Cu2HgSiSe4 (I-42m), negative charge carriers (e⁻)
functional: r2SCAN+SOC
remark: The undoped crystal's own electrons and holes change the coefficient by 10 μV/K or more up to 10¹⁸ per cm³ at 600 K and up to 10¹⁹ at 900 K, and the second set's often at heavier doping and lower temperature too. Those values hang on the gap, and on giving electrons and holes the same relaxation time. r2SCAN usually makes a gap too narrow. HSE06 gives these bands a gap of 0.88 eV
maximum S²σ/τ at 300 K for abs(S) ≥ 100 μV/K: 0.86 ×10¹⁰ W/(m K² s)
maximum S²σ/τ at 600 K for abs(S) ≥ 100 μV/K: 4.7 ×10¹⁰ W/(m K² s)

Ag2HgGeS4 (Pc), p-type conduction
functional: HSE06+SOC
maximum S²σ/τ at 300 K for abs(S) ≥ 100 μV/K: 8.5 ×10¹⁰ W/(m K² s)

Ba2YAg5S6 (C2/m), negative charge carriers (e⁻)
functional: r2SCAN+SOC
peak thermoelectric power factor per relaxation time at 300 K: 3.9 ×10¹⁰ W/(m K² s)
peak thermoelectric power factor per relaxation time at 600 K: 11 ×10¹⁰ W/(m K² s)
peak thermoelectric power factor per relaxation time at 900 K: 17 ×10¹⁰ W/(m K² s)

CuInTe2 (I-42d), p-type conduction
functional: HSE06+SOC
maximum S²σ/τ at 900 K for abs(S) ≥ 100 μV/K: 30 ×10¹⁰ W/(m K² s)

Ca3Al2P4 (C2/c), p-type conduction
functional: HSE06+SOC
peak thermoelectric power factor per relaxation time at 300 K: 3.3 ×10¹⁰ W/(m K² s)
peak thermoelectric power factor per relaxation time at 600 K: 8.7 ×10¹⁰ W/(m K² s)
peak thermoelectric power factor per relaxation time at 900 K: 15 ×10¹⁰ W/(m K² s)

CsHS2O7 (P-1), p-type conduction
functional: HSE06+SOC
remark: The holes are so heavy that they may hop rather than move in bands, which the calculation assumes
peak thermoelectric power factor per relaxation time at 300 K: 4.5 ×10¹⁰ W/(m K² s)
peak thermoelectric power factor per relaxation time at 600 K: 4.0 ×10¹⁰ W/(m K² s)
peak thermoelectric power factor per relaxation time at 900 K: 3.1 ×10¹⁰ W/(m K² s)

Ti7Sn3O20 (Cmmm), p-type conduction
functional: HSE06+SOC
peak thermoelectric power factor per relaxation time at 600 K: 13 ×10¹⁰ W/(m K² s)
peak thermoelectric power factor per relaxation time at 900 K: 22 ×10¹⁰ W/(m K² s)

KSn2Cl5 (I4/mcm), electrons
functional: r2SCAN+SOC
maximum S²σ/τ at 300 K for abs(S) ≥ 100 μV/K: 7.6 ×10¹⁰ W/(m K² s)

BiSiSe3 (R-3), electrons
functional: HSE06+SOC
peak thermoelectric power factor per relaxation time at 300 K: 5.1 ×10¹⁰ W/(m K² s)
peak thermoelectric power factor per relaxation time at 600 K: 13 ×10¹⁰ W/(m K² s)
peak thermoelectric power factor per relaxation time at 900 K: 19 ×10¹⁰ W/(m K² s)

BaHfN2 (P4/nmm), negative charge carriers (e⁻)
functional: r2SCAN+SOC
maximum S²σ/τ at 600 K for abs(S) ≥ 100 μV/K: 15 ×10¹⁰ W/(m K² s)
maximum S²σ/τ at 900 K for abs(S) ≥ 100 μV/K: 32 ×10¹⁰ W/(m K² s)

CaSnO3 (Pnma), p-type conduction
functional: r2SCAN+SOC
peak thermoelectric power factor per relaxation time at 300 K: 14 ×10¹⁰ W/(m K² s)
peak thermoelectric power factor per relaxation time at 600 K: 22 ×10¹⁰ W/(m K² s)
peak thermoelectric power factor per relaxation time at 900 K: 23 ×10¹⁰ W/(m K² s)

SrV2O6 (C2/c), p-type conduction
functional: HSE06+SOC
remark: The holes are so heavy that they may hop rather than move in bands, which the calculation assumes
peak thermoelectric power factor per relaxation time at 300 K: 9.1 ×10¹⁰ W/(m K² s)
peak thermoelectric power factor per relaxation time at 600 K: 11 ×10¹⁰ W/(m K² s)
peak thermoelectric power factor per relaxation time at 900 K: 11 ×10¹⁰ W/(m K² s)

PbCl2-type ThS2 (Pnma), negative charge carriers (e⁻)
functional: r2SCAN+SOC
peak thermoelectric power factor per relaxation time at 300 K: 3.8 ×10¹⁰ W/(m K² s)
peak thermoelectric power factor per relaxation time at 600 K: 9.8 ×10¹⁰ W/(m K² s)
peak thermoelectric power factor per relaxation time at 900 K: 17 ×10¹⁰ W/(m K² s)

ordered ZnSnSb0.5As1.5 (C2), negative charge carriers (e⁻)
functional: HSE06+SOC
peak thermoelectric power factor per relaxation time at 300 K: 3.9 ×10¹⁰ W/(m K² s)
peak thermoelectric power factor per relaxation time at 600 K: 15 ×10¹⁰ W/(m K² s)
peak thermoelectric power factor per relaxation time at 900 K: 34 ×10¹⁰ W/(m K² s)

Zn2In2S5 (R3m), negative charge carriers (e⁻)
functional: r2SCAN+SOC
remark: The undoped crystal's own electrons and holes change the coefficient by 10 μV/K or more up to 10¹⁸ per cm³ at 600 K and up to 10¹⁹ at 900 K, and the second set's often at heavier doping and lower temperature too. Those values hang on the gap, and on giving electrons and holes the same relaxation time. r2SCAN usually makes a gap too narrow. HSE06 gives these bands a gap of 0.85 eV
peak thermoelectric power factor per relaxation time at 300 K: 1.6 ×10¹⁰ W/(m K² s)
peak thermoelectric power factor per relaxation time at 600 K: 4.1 ×10¹⁰ W/(m K² s)
peak thermoelectric power factor per relaxation time at 900 K: 7.2 ×10¹⁰ W/(m K² s)

BaTe3O8 (C2/c), p-type conduction
functional: r2SCAN+SOC
peak thermoelectric power factor per relaxation time at 300 K: 9.4 ×10¹⁰ W/(m K² s)
peak thermoelectric power factor per relaxation time at 600 K: 13 ×10¹⁰ W/(m K² s)
peak thermoelectric power factor per relaxation time at 900 K: 14 ×10¹⁰ W/(m K² s)